Computed values

CsCe3Br10 (Fm-3m) by r2SCAN+U → volume of the conventional unit cell 3688 Å³, number of formula units Z 8
ordered Hf0.5Ti0.5O2 (P21212) by PBEsol → volume of the conventional unit cell (12 atoms) 133.8 Å³
TbCrB2 (Imma) by PBE → volume of the conventional unit cell 215.0 Å³, number of atoms in the cell 16
WOCl4 (I4) by revTPSS (remark: it relaxed far from the starting structure) → volume of the conventional unit cell (Z = 2) 437.4 Å³, volume per atom 36.45 Å³
ZrV2W3 (Cmmm) by SevenNet-l3i5 (machine-learned potential) → volume of the conventional unit cell (12 atoms) 196.3 Å³, volume per atom 16.36 Å³
ordered CdS0.2Te0.8 (Cm) by PBEsol → volume of the conventional unit cell (20 atoms) 640.3 Å³, volume per atom 32.02 Å³
GaAlBi2 (P3m1) by PBE → volume of the conventional unit cell 133.6 Å³, number of formula units Z 1
Zr3Ti3Ta2N2 (Fmmm) by HISS → volume of the conventional unit cell 643.7 Å³, number of atoms in the cell 40, volume per atom 16.09 Å³
WMo2 (Fmmm) by PET-MAD-S 1.6 (machine-learned potential) → volume of the conventional unit cell (Z = 4) 190.5 Å³
LaY2NO2 (P-3m1) by r²SCAN → volume of the conventional unit cell 91.02 Å³, number of atoms in the cell 6
NaGaF4 (Cmcm) by PET-MAD-S 1.6 (machine-learned potential) → volume of the conventional unit cell (Z = 4) 309.1 Å³, volume per atom 12.88 Å³
Hf2MnIr (Amm2) by r²SCAN → volume of the conventional unit cell (8 atoms) 143.2 Å³
YZrPd4Al2 (P-6m2) by r²SCAN → volume of the conventional unit cell 143.1 Å³, number of atoms in the cell 8, volume per atom 17.89 Å³
Sc4Ag2CuAl (R-3m) by PET-OMat-S (machine-learned potential) → volume of the conventional unit cell (hexagonal axes) 466.8 Å³, number of atoms in the cell 24
HfNiAl (P-62m) by PBEsol → volume of the conventional unit cell 136.8 Å³, number of atoms in the cell 9, volume per atom 15.20 Å³
V5Ru2Fe (I4/mmm) by r²SCAN → volume of the conventional unit cell 203.6 Å³, number of formula units Z 2
LaNi4Si (Cmmm) by LDA → volume of the conventional unit cell 162.0 Å³, number of atoms in the cell 12
Ga5Al2P5Sb2 (R3m) by GFN1-xTB (tight binding) → volume of the conventional unit cell (hexagonal axes, 42 atoms) 991.5 Å³
MnCo3P4 (Pm) by r²SCAN → volume of the conventional unit cell (Z = 1) 90.72 Å³, volume per atom 11.34 Å³
Li3AsSe3 (R3m) by HSEsol → volume of the conventional unit cell (hexagonal axes, Z = 3) 442.5 Å³
V2WRu2Si (P-3m1) by r²SCAN → volume of the conventional unit cell (Z = 1) 79.98 Å³, volume per atom 13.33 Å³
MnS (R-3m) by PBE → volume of the conventional unit cell (hexagonal axes) 101.4 Å³, number of atoms in the cell 6
MnFeAlSn (I-4m2) by r²SCAN → volume of the conventional unit cell (Z = 2) 121.8 Å³
Pb7SnSe8 (Fm-3m) by PET-OMat-S (machine-learned potential) → volume of the conventional unit cell 1905 Å³, number of atoms in the cell 64, volume per atom 29.77 Å³
Li6Ag3Sn (P4/mmm) by r²SCAN → volume of the conventional unit cell 168.1 Å³, number of atoms in the cell 10
Li2TlGaSe4 (C2) by PBEsol → volume of the conventional unit cell 398.3 Å³, number of formula units Z 2
2H-CdI2 by HSE06+D3 → volume of the conventional unit cell 102.6 Å³, number of formula units Z 1
CuAsSe4 (C2/m) by vdW-DF-cx → volume of the conventional unit cell (12 atoms) 245.0 Å³
Ca3MgPd (Pm-3m) by r²SCAN → volume of the conventional unit cell (5 atoms) 172.4 Å³
Li2ZnNb2O7 (I4/mmm) by r2SCAN+rVV10 → volume of the conventional unit cell (24 atoms) 271.9 Å³, volume per atom 11.33 Å³
SnWO5 (Cc) by PBEsol → volume of the conventional unit cell 337.2 Å³, number of formula units Z 4, volume per atom 12.04 Å³
Pt2CuAl (I4/mmm) by r²SCAN → volume of the conventional unit cell (8 atoms) 110.1 Å³